Computed values

Formula	Symmetry	Method	Result	experimental value
Ba2LaN2Cl	Pc	r2SCAN+rVV10	density 5.53 g/cm³; cohesive energy 4.87 eV/atom	-
CsLiBeTe2	Cmme, no. 67	r2SCAN+rVV10	density 4.56 g/cm³; energy above competing phases -39 meV/atom; cohesive energy 3.25 eV/atom	-
brucite-type Zn(OH)2	-	r2SCAN+rVV10	density 4.18 g/cm³; energy above competing phases 17 meV/atom	density = 4 g/cm³ (CdI2 type (C6), high-pressure form, powder, synthesised above 120 kbar at 400 C)
CrAs2O7	C2/c	r2SCAN+U	density 4.08 g/cm³; energy above competing phases 46 meV/atom	-
PtCu3Zn4	I4/mmm, no. 139	DFT (r2SCAN)	density 10.38 g/cm³; energy above competing phases 12 meV/atom; cohesive energy 3.15 eV/atom; states at Fermi level 0.24 per eV per atom	-
K2BaTa2O7	I4mm, no. 107	DFT (r2SCAN)	density 6.63 g/cm³; cohesive energy 6.26 eV/atom	-
Re2NiIr2	I4/mmm	DFT (r2SCAN)	density 19.62 g/cm³; energy above competing phases 171 meV/atom; cohesive energy 6.88 eV/atom; states at Fermi level 0.70 per eV per atom	-
TlCdVO4	R3	DFT (r2SCAN)	density 5.13 g/cm³; energy above competing phases 52 meV/atom; cohesive energy 4.60 eV/atom	-
K4WO4Te	Pm, no. 6	r2SCAN+rVV10	density 3.59 g/cm³; cohesive energy 4.60 eV/atom	-
PbS2O7	C2/c, no. 15	r2SCAN+rVV10	density 4.82 g/cm³; energy above competing phases 28 meV/atom; cohesive energy 4.37 eV/atom	-
Ag2SO4	Ccce, no. 68	r2SCAN+D4	density 4.58 g/cm³; energy above competing phases 104 meV/atom	Ag2SO4 (Fddd): density = 5450 kg/m³, or 5.45 g/cm³ (302 K)
KLiWO4	P63, no. 173	DFT (r2SCAN)	density 3.99 g/cm³; energy above competing phases 15 meV/atom; cohesive energy 5.48 eV/atom	-
Cs2Cu2TiSe4	P42/mcm	r2SCAN+rVV10	density 5.20 g/cm³; energy above competing phases -61 meV/atom; cohesive energy 3.99 eV/atom	-
Sc6MgZnN2	Fm-3m	DFT (r2SCAN)	density 3.65 g/cm³; cohesive energy 4.68 eV/atom; states at Fermi level 0.53 per eV per atom	-
BaMg2Mo3O12	P63/m, no. 176	r2SCAN+U	density 3.52 g/cm³; energy above competing phases 32 meV/atom	-
BiIrOS2	C2/m, no. 12	r2SCAN+D4	density 9.60 g/cm³; energy above competing phases 100 meV/atom	-